| crystal | space group | experiment | functional | result |
|---|---|---|---|---|
| Ca1 Te2 | No. 205 | - | HSE | computed band-gap energy 2.59 eV |
| O1 Pb1 | No. 42 | O1 Pb1 (litharge, P4/nmm): refractive index = 2.665 (at 589 nm, in the basal plane); O1 Pb1 (litharge, tetragonal): refractive index = 2.535 (at 671 nm, along c, lithium light) | r2SCAN+rVV10 shifted to the HSE06 gap | index of refraction along a at a wavelength of 589 nm 2.65; refractive index at 589 nm for light polarized along b 2.41; index of refraction along c at a wavelength of 589 nm 2.59 |
| FrZnCmS3 | No. 63 | - | r2SCAN+rVV10 | ΔHf -1.68 eV/atom |
| BaSr2Ca2Te5 | C2/m | - | PBEsol+D3 | ΔHf -1.81 eV/atom |